GGA-PBEsol gives cubic calcium cadmium nitride (Ca6Cd2N) (space group Fm-3m, no. 225) a unit cell volume of 992.7 Å³, a number of atoms in the cell of 36 and a volume per atom of 27.58 Å³.
r2SCAN meta-GGA gives monoclinic copper tantalum oxide (CuTa3O8) (space group P2_1/c, no. 14) a unit cell volume of 578.4 Å³ and a number of atoms in the cell of 48.
rev-vdW-DF2 predicts that monoclinic SbAs3Se6 (space group P2_1/m, no. 11) has a unit cell volume of 506.0 Å³ and a number of formula units Z of 2.
r2SCAN meta-GGA predicts that orthorhombic intermetallic BaInGa2Sn (space group Imm2, no. 44) has a unit cell volume (Z = 2) of 269.6 Å³ and a volume per atom of 26.96 Å³.
GGA-PBEsol predicts that trigonal ordered HgZnAsBr0.5Cl0.5 (space group P3m1, no. 156) has a unit cell volume of 210.0 Å³ and a number of atoms in the cell of 8.
r2SCAN+U+rVV10 gives orthorhombic cobalt tin oxide (CoSnO4) (space group Pnma, no. 62) a unit cell volume of 255.1 Å³ and a number of atoms in the cell of 24.
SevenNet-0+D3(BJ) (machine-learned potential) predicts that trigonal rubidium potassium niobium oxide (RbK2Nb3O9) (space group P3m1, no. 156) has a unit cell volume of 202.8 Å³ and a number of atoms in the cell of 15.
r2SCAN+rVV10 gives orthorhombic lithium copper iodide (LiCu2I3) (space group Imm2, no. 44) a unit cell volume of 339.4 Å³ and a number of formula units Z of 2.
r2SCAN+rVV10 gives triclinic C13H17BrCl2N2OPtS (space group P-1, no. 2) a unit cell volume of 827.6 Å³, a number of atoms in the cell of 76 and a volume per atom of 10.89 Å³.
HSE06 hybrid DFT gives monoclinic Mg2ZnAl3Sb3Te3 (space group Cm, no. 8) a unit cell volume of 735.9 Å³ and a number of atoms in the cell of 24.
GGA-PBEsol gives tetragonal PtZnSi4N4 (space group P4_2/mcm, no. 132) a unit cell volume of 581.2 Å³, a number of atoms in the cell of 20 and a volume per atom of 29.06 Å³.
GGA-PBEsol gives monoclinic tungsten oxide (W2O5) (space group C2/c, no. 15) a unit cell volume (28 atoms) of 329.3 Å³.
GGA-PBEsol gives tetragonal lanthanum manganese titanium oxide (La2MnTi3O10) (space group I-4m2, no. 119) a unit cell volume of 392.8 Å³ and a number of atoms in the cell of 32.
OFR2 predicts that cubic SrF2 (space group Fm-3m) has a unit cell volume (Z = 4) of 190.9 Å³.
r2SCAN meta-GGA gives tetragonal chromium aluminum silicide (Cr2AlSi3) (space group P4mm, no. 99) a unit cell volume (Z = 1) of 72.72 Å³.
GGA-PBEsol predicts that Co3PdGe4 (space group Pm) has a unit cell volume of 107.8 Å³ and a number of atoms in the cell of 8.